1. half-Heusler ScAuSn in F-43m: r2SCAN with spin-orbit coupling spin-orbit split-off energy ΔSO (r2SCAN) 0.614 eV, VBM spin splitting (r2SCAN) 0.000 meV, CBM spin splitting (r2SCAN) 11 meV, r²SCAN linear spin-splitting constant α_CBM 0.30 eV Å, r2SCAN Rashba fraction of the CBM spin texture 0.00 %